Calculated properties

- barium hexafluoroplumbate (BaPbF₆) (R3̄m): r²SCAN total spin moment 0.00 μB per formula unit
- KTiPCl (R3m): PBEsol (remark: another spin order may be lower) magnetic moment 1.0 μB/formula unit